Calculated properties

Compound	Space group	Method	Result
CoGa2Br6Cl2	C2/m	r2SCAN+U+rVV10	Neel temperature 1.4 K; mean field temperature 2.0 K; Curie Weiss temperature -1.9 K; magnon bandwidth 0.35 meV; fastest magnon speed 0.26 km/s; slowest magnon speed 0.17 km/s
LiCr5S8	Cm	r²SCAN	Neel temperature 124 K; mean field temperature 239 K; Curie Weiss temperature 37 K; magnon bandwidth 62 meV; fastest magnon speed 3.7 km/s
KGdTe4	P4/nbm	r2SCAN+rVV10	Neel temperature 2.9 K; mean field temperature 7.5 K; Curie Weiss temperature -16 K; magnon bandwidth 0.86 meV; fastest magnon speed 0.63 km/s
molybdenum oxytrifluoride	Cm	r2SCAN+U+rVV10	Neel temperature 58 K; mean field temperature 117 K; Curie Weiss temperature -114 K; magnon bandwidth 31 meV; fastest magnon speed 22 km/s; slowest magnon speed 1.9 km/s